r2SCAN gives SSnTe (I212121) (uniaxially strained by -1% along [100]) a wavenumber of the lowest-lying optical phonon at the Brillouin zone centre (negative if imaginary) of 14.75 cm-1. r2SCAN+D3(BJ)-ATM predicts that GeMg4O8Si (F-43m) has a wavenumber of the lowest-lying optical phonon at the Brillouin zone centre (negative if imaginary) of 209.6 cm-1, an average ε∞ of 3.025, a static refractive index n(0) averaged over directions of 1.739 and an optical anisotropy Δn (ne − no) of 0.000. PBEsol predicts that hcp Rb has a wavenumber of the lowest-lying optical phonon at the Brillouin zone centre (negative if imaginary) of 19.93 cm-1. PET-OMat-S (machine-learned potential) predicts that intermetallic Pt2Pd2In (Immm) has a wavenumber of the lowest-lying optical phonon at the Brillouin zone centre (negative if imaginary) of 65.03 cm-1. MACE-MPA-0 (machine-learned potential) gives intermetallic MoCuNi2 (Pmm2) a wavenumber of the lowest-lying optical phonon at the Brillouin zone centre (negative if imaginary) of 74.22 cm-1. PET-OMAD-S (machine-learned potential) predicts that C3N2Nb6 (C2/m) has a wavenumber of the lowest-lying optical phonon at the Brillouin zone centre (negative if imaginary) of 166.7 cm-1. SevenNet-l3i5 (machine-learned potential) gives YPtSn (P63mc) a wavenumber of the lowest-lying optical phonon at the Brillouin zone centre (negative if imaginary) of 62.11 cm-1. rVV10 predicts that Ti2W3S4Se6 (P3m1) has a wavenumber of the lowest-lying optical phonon at the Brillouin zone centre (negative if imaginary) of 13.17 cm-1. HSE06 predicts that ZnIn2Se4 (P-42m) (-2% biaxial strain in the (001) plane) has a wavenumber of the lowest-lying optical phonon at the Brillouin zone centre (negative if imaginary) of 56.97 cm-1. SevenNet-0 (machine-learned potential) gives intermetallic TaWNb (Amm2) a wavenumber of the lowest-lying optical phonon at the Brillouin zone centre (negative if imaginary) of 60.49 cm-1. MACE-MPA-0 (machine-learned potential) predicts that OPb5Se5 (C2/m) has a wavenumber of the lowest-lying optical phonon at the Brillouin zone centre (negative if imaginary) of -179.8 cm-1. r2SCAN+D3(BJ) gives the sodium silver fluoride NaAgF2 (P21/m) (+2% [100] uniaxial strain, lateral dimensions fixed) a wavenumber of the lowest-lying optical phonon at the Brillouin zone centre (negative if imaginary) of 67.58 cm-1, an average ε∞ of 2.855 and a static refractive index n(0) averaged over directions of 1.690.